Computed values

At the r²SCAN level, CaO<sub>6</sub>OsTl<sub>2</sub> [C2/m, No. 12] shows an average Tl Bader charge of 0.89 e, an average Ca Bader charge of 1.63 e, an average Os Bader charge of 2.92 e and an average O Bader charge of -1.05 e.
According to r²SCAN, K2Os(NO)(NO2)2Cl3 [P21/m] has an average K Bader charge of 0.89 e, an average Os Bader charge of 1.67 e, an average N Bader charge of 0.33 e, an average Cl Bader charge of -0.60 e and an average O Bader charge of -0.53 e.
At the r2SCAN+U level, Bi2NiRuO6 [P21/c] shows an average Bi Bader charge of 1.97 e, an average Ni Bader charge of 1.34 e, an average Ru Bader charge of 1.78 e and an average O Bader charge of -1.18 e.
According to r2SCAN+rVV10, C<sub>18</sub>H<sub>24</sub>CdN<sub>10</sub>O<sub>6</sub> [P-1, No. 2] has an average Cd Bader charge of 1.34 e, an average C Bader charge of 0.47 e, an average O Bader charge of -0.59 e, an average N Bader charge of -0.87 e and an average H Bader charge of 0.10 e.
At the r²SCAN level, Ag9Ga2Sn [P4/mmm] shows an average Ag Bader charge of -0.09 e, an average Ga Bader charge of 0.26 e and an average Sn Bader charge of 0.26 e.
According to r2SCAN+rVV10, BrI<sub>2</sub>Zr [Cmcm, No. 63] has an average Zr Bader charge of 1.74 e, an average I Bader charge of -0.55 e and an average Br Bader charge of -0.64 e.
According to r²SCAN, K4BaU3O12 [Im-3m] has an average K Bader charge of 0.87 e, an average Ba Bader charge of 1.62 e, an average U Bader charge of 2.99 e and an average O Bader charge of -1.17 e.
At the r²SCAN level, Pd<sub>2</sub>RuSe<sub>2</sub> [Ibam, No. 72] shows an average Pd Bader charge of 0.08 e, an average Ru Bader charge of 0.22 e and an average Se Bader charge of -0.19 e.